First-principles data

Calculations on barium palladium arsenide (Ba₃PdAs₂) (space group Pnma) with r²SCAN+rVV10 yield a nearest neighbours (Pd–As) of 2.73 Å, a nearest neighbours (Ba–Pd) of 3.15 Å and a nearest neighbours (Ba–As) of 3.24 Å.
Calculations on hafnium palladium aluminum silicide (Hf₃PdAl₃Si₂) (space group P6̄2m) with r²SCAN yield a nearest neighbours (Pd–Al) of 2.54 Å, a nearest neighbours (Al–Si) of 2.55 Å and a nearest neighbours (Hf–Si) of 2.78 Å.
Calculations on cesium zinc hydride (Cs₂ZnH₄) (space group Pnma) with r²SCAN yield a nearest neighbours (Zn–H) of 1.65 Å and a nearest neighbours (Cs–H) of 3.09 Å.
With r²SCAN, we obtain for intermetallic FeRh₂Pt₆ (space group P4₂/mnm) a nearest neighbours (Rh–Pt) of 2.67 Å and a nearest neighbours (Fe–Pt) of 2.70 Å.
With r²SCAN, we obtain for intermetallic MnNi₅Zn₆ (space group Immm) a nearest neighbours (Ni–Zn) of 2.44 Å and a nearest neighbours (Mn–Zn) of 2.60 Å.
Calculations on francium potassium hydride (Fr₃KH₄) (space group Cmmm) with r²SCAN+rVV10 yield a nearest neighbours (K–H) of 2.96 Å and a nearest neighbours (Fr–H) of 3.12 Å.
With r²SCAN+rVV10, we obtain for Ag₃TeBr₂Cl₆ (space group C2/m) a nearest neighbours (Te–Cl) of 2.55 Å and a nearest neighbours (Ag–Br) of 2.63 Å.
With r²SCAN, we obtain for strontium palladium antimonide (Sr₃Pd₆Sb₅) (space group Pmmn) a nearest neighbours (Pd–Sb) of 2.67 Å, a nearest neighbours (Pd–Pd) of 2.81 Å, a nearest neighbours (Sr–Sb) of 3.33 Å and a nearest neighbours (Sr–Pd) of 3.35 Å.
Calculations on IrH₂Cl₆ (space group C2/c) with r²SCAN+rVV10 yield a nearest neighbours (H–Cl) of 1.30 Å and a nearest neighbours (Ir–Cl) of 2.26 Å.
Calculations on calcium palladium tin antimonide (Ca₂Pd₄Sn₃Sb) (space group P4̄m2) with r²SCAN yield a nearest neighbours (Pd–Sn) of 2.61 Å, a nearest neighbours (Pd–Sb) of 2.70 Å and a nearest neighbours (Ca–Pd) of 3.47 Å.
With r²SCAN, we obtain for Ra2PbThO6 (space group R-3) a nearest neighbours (Pb–O) of 2.19 Å, a nearest neighbours (Th–O) of 2.29 Å and a nearest neighbours (Ra–O) of 2.90 Å.
With r²SCAN, we obtain for intermetallic Ag₄In (space group Fdd2) a nearest neighbours (Ag–Ag) of 2.84 Å and a nearest neighbours (Ag–In) of 2.84 Å.
With r²SCAN+rVV10, we obtain for C22H18CdN8O8 (space group P-1) a nearest neighbours (N–H) of 1.03 Å, a nearest neighbours (C–H) of 1.08 Å, a nearest neighbours (C–O) of 1.23 Å, a nearest neighbours (O–N) of 1.24 Å, a nearest neighbours (C–N) of 1.34 Å and a nearest neighbours (C–C) of 1.38 Å.
With r²SCAN, we obtain for CdSeO₄ (space group Pmn2₁) a nearest neighbours (Se–O) of 1.63 Å and a nearest neighbours (Cd–O) of 2.24 Å.
With r²SCAN+rVV10, we obtain for AlPSe₄ (space group C2/c) a nearest neighbours (P–Se) of 2.22 Å and a nearest neighbours (Al–Se) of 2.39 Å.
Calculations on C₁₂H₁₀Li₂N₄O₁₀ (space group P2₁/m) with r²SCAN+rVV10 yield a nearest neighbours (O–H) of 0.98 Å, a nearest neighbours (C–H) of 1.08 Å, a nearest neighbours (C–O) of 1.23 Å, a nearest neighbours (C–N) of 1.32 Å and a nearest neighbours (Li–O) of 1.97 Å.